Calculations on N5 Nb4 Ta1 (space group Amm2) with MACE-MPA-0 (machine-learned potential) yield a unit-cell volume of 218.2 Å³, a number of atoms in the cell of 20 and a volume per atom of 10.91 Å³.
Calculations on GaSiO3 (space group P-31m) with r2SCAN yield a cell volume of 114.8 Å³ and a number of formula units Z of 2.
With r2SCAN, we obtain for CrMnFeSb (space group F-43m) a volume of the unit cell (Z = 4) of 234.9 Å³.
Calculations on double perovskite Ba2ZnWO6 with PBEsol yield a conventional cell volume of 527.5 Å³, a number of atoms in the cell of 40 and a volume per atom of 13.19 Å³.
With vdW-DF-cx, we obtain for N3 Ta2 V1 (space group P-6) a volume of the unit cell of 63.88 Å³, a number of formula units Z of 1 and a volume per atom of 10.65 Å³.
With PBEsol, we obtain for Ge3 Ni1 Pd2 Ta1 Ti2 (space group Amm2) a unit cell volume (Z = 2) of 265.5 Å³ and a volume per atom of 14.75 Å³.
With PBEsol, we obtain for Ta8Ga2AlGeC4 (space group Imm2) a unit cell volume (Z = 2) of 448.5 Å³.
With r²SCAN+rVV10, we obtain for Bi1 Cd2 O6 Sb1 (space group R-3) a unit cell volume (hexagonal axes) of 407.2 Å³ and a number of formula units Z of 3.
With r2SCAN, we obtain for AuTh2N2 (space group I4/mmm) a unit cell volume of 208.6 Å³ and a number of formula units Z of 2.
With r²SCAN+rVV10, we obtain for Bi4 Se7 Si1 (space group P-3m1) a unit cell volume of 330.7 Å³ and a number of formula units Z of 1.
Calculations on Mn2Ge (space group P63/mmc) with r2SCAN yield a unit cell volume (6 atoms) of 88.80 Å³.
With r²SCAN+rVV10, we obtain for Au1 Ge2 La1 (space group R-3m) a unit cell volume (hexagonal axes) of 260.0 Å³ and a number of atoms in the cell of 12.